Computed values

r²SCAN+rVV10 gives Ba3SbI3 [R3c, rhombohedral] a unit cell volume (hexagonal axes, Z = 6) of 1764 Å³ and a volume per atom of 41.99 Å³. r²SCAN+rVV10 gives POF3 [P-3m1] a unit cell volume of 139.3 Å³ and a number of formula units Z of 2. DFT (LDA) predicts that AgCu2Sn [P-6m2, hexagonal] has a unit cell volume (4 atoms) of 67.02 Å³. r²SCAN+rVV10 predicts that K2TlCeSe4 [P2/m, monoclinic] has a unit cell volume (Z = 1) of 239.0 Å³ and a volume per atom of 29.87 Å³. DFT-PBEsol gives Nb4Ga3 [P6/mmm, hexagonal] a unit cell volume (7 atoms) of 112.5 Å³. DFT-HSE06 predicts that Cd4STeSe2 [Pc, monoclinic] has a unit cell volume (16 atoms) of 472.5 Å³. DFT-PBEsol gives Cu5SnPb [P4/mmm, tetragonal] a unit cell volume of 110.7 Å³, a number of atoms in the cell of 7 and a volume per atom of 15.81 Å³. r²SCAN+rVV10 predicts that Ge2BrF3 [P-3m1, trigonal] has a unit cell volume of 110.9 Å³ and a number of atoms in the cell of 6. SevenNet-l3i5 (machine-learned potential) gives Ba2Pb4HfO8 [I4/mmm, tetragonal] a unit cell volume (Z = 2) of 588.2 Å³. DFT-r2SCAN predicts that Pd3Tl [Fm-3m, cubic] has a unit cell volume (Z = 4) of 265.4 Å³ and a volume per atom of 16.59 Å³. DFT-r2SCAN gives CuAuZn3 [Cmcm, orthorhombic] a unit cell volume (Z = 4) of 281.8 Å³ and a volume per atom of 14.09 Å³. DFT-r2SCAN gives Li2Ti3N4 [R-3m, rhombohedral] a unit cell volume (hexagonal axes, 27 atoms) of 244.4 Å³. r²SCAN+rVV10 predicts that KBiO2 [C2/c, monoclinic] has a unit cell volume (Z = 4) of 294.7 Å³ and a volume per atom of 18.42 Å³. optB86b-vdW predicts that SnGe2As3 [C2/m, monoclinic] has a unit cell volume of 597.1 Å³ and a number of formula units Z of 4. MACE-MPA-0 (machine-learned potential) gives PrPdInO4 [I4mm] a unit cell volume (Z = 2) of 191.1 Å³ and a volume per atom of 13.65 Å³. DFT-PBEsol gives rock-salt calcium telluride [Fm-3m, cubic] a unit cell volume (Z = 4) of 249.1 Å³. DFT-PBEsol gives Ba2HgS3 [Pnma, orthorhombic] a unit cell volume (24 atoms) of 655.6 Å³ and a volume per atom of 27.32 Å³. DFT-PBEsol predicts that Li2AsPSe4 [Cm, monoclinic] has a unit cell volume of 320.6 Å³ and a number of formula units Z of 2. DFT-r2SCAN gives ThPaO4 [R-3m, rhombohedral] a unit cell volume (hexagonal axes, 18 atoms) of 255.1 Å³ and a volume per atom of 14.17 Å³. DFT-PBEsol predicts that ZrTiN2 [Pmmn] has a unit cell volume of 84.97 Å³, a number of formula units Z of 2 and a volume per atom of 10.62 Å³. PBEsol+D3(BJ) predicts that CdHg2ZnTe4 [P-4m2] has a unit cell volume (8 atoms) of 256.5 Å³ and a volume per atom of 32.07 Å³. DFT-PBEsol gives ZnAl3 [C2/m, monoclinic] a unit cell volume of 125.8 Å³ and a number of formula units Z of 2. DFT-r2SCAN gives TaMo2 [I4/mmm, tetragonal] a unit cell volume of 97.92 Å³ and a number of formula units Z of 2. PET-OMat-S (machine-learned potential) predicts that gamma-manganese sulfide [P6_3mc, hexagonal] (remark: not the ground state) has a unit cell volume of 90.37 Å³, a number of atoms in the cell of 4 and a volume per atom of 22.59 Å³. r²SCAN+rVV10 predicts that MgBeGe2As4 [I-4, tetragonal] has a unit cell volume of 351.5 Å³, a number of atoms in the cell of 16 and a volume per atom of 21.97 Å³. SG4 predicts that La2Ru2GeSi [P4mm, tetragonal] has a unit cell volume of 126.2 Å³, a number of atoms in the cell of 6 and a volume per atom of 21.03 Å³. PBE+D3(BJ) gives TaMoS2Se2 [P3m1] a unit cell volume (6 atoms) of 115.7 Å³ and a volume per atom of 19.29 Å³. DFT-r2SCAN predicts that LaScC [Pmmn, orthorhombic] has a unit cell volume (6 atoms) of 140.0 Å³. DFT-r2SCAN gives RuRh [P-3m1, trigonal] a unit cell volume of 54.52 Å³ and a number of atoms in the cell of 4. DFT-HSE06 predicts that AuCuCoSn [P3m1, trigonal] has a unit cell volume (4 atoms) of 68.57 Å³. MACE-MPA-0 (machine-learned potential) predicts that ZrTiC2 [R-3m, rhombohedral] has a unit cell volume (hexagonal axes) of 141.4 Å³, a number of atoms in the cell of 12 and a volume per atom of 11.78 Å³. DFT-r2SCAN predicts that Y2AsSb [P-3m1, trigonal] has a unit cell volume of 442.5 Å³ and a number of atoms in the cell of 16.